orthorhombic GeNiPt2 (#69), element: Ni / r2SCAN / average screening contribution to the Ni 2p3/2 shift -0.27 eV
hexagonal BNdNi4 (#191) / r2SCAN / average screening contribution to the Ni 2p3/2 shift -0.20 eV